Computed values

At the PBEsol on HSE06 bands level, electrons in wurtzite ZnS (P63mc) shows a drift mobility at 300 K of 460 cm²/(V s), a weighted mobility at 300 K of 42 cm²/(V s), a diffusion coefficient at 300 K of 12 cm²/s, a momentum relaxation time at 300 K of 56 fs, an acoustic branches share of resistance to nearest 5 percent of 0.00 and a conductivity mass at 300 K of 0.21 m_e.